DFT results

MnCs3Br5 (I4/mcm) | r2SCAN+U+rVV10 | vibrational entropy (50 K): 127.8 J/(mol K) | vibrational entropy (100 K): 249.3 J/(mol K) | vibrational entropy (200 K): 392.4 J/(mol K) | vibrational entropy (298 K): 479.7 J/(mol K) | vibrational entropy (600 K): 635.4 J/(mol K) | vibrational entropy (1000 K): 749.7 J/(mol K)
CoNb2Ge (P2_1/m) | r²SCAN | energy above hull: 105 meV/atom | cohesive energy: 5.68 eV/atom | states at Fermi level: 0.65 per eV per atom | unenhanced Sommerfeld coefficient: 6.12 mJ/(mol K²) | density: 8.44 g/cm³
Sc3TlC (Pm-3m) | PBEsol | lowest optical phonon at the zone centre (negative if imaginary): 117.4 cm⁻¹ | mean linear thermal expansion coefficient at 300 K: 8.336 10⁻⁶/K | mean Grüneisen parameter at 300 K: 1.339 | heat capacity at constant pressure at 300 K: 109.60 J/(mol K) | entropy at 298.15 K: 138.50 J/(mol K)
Pt4SrBa (F-43m) | r²SCAN | energy above hull: 16 meV/atom | cohesive energy: 5.31 eV/atom | states at Fermi level: 0.63 per eV per atom | unenhanced Sommerfeld coefficient: 8.94 mJ/(mol K²) | density: 13.5 g/cm³ | formation energy with spin-orbit coupling: -0.846 eV/atom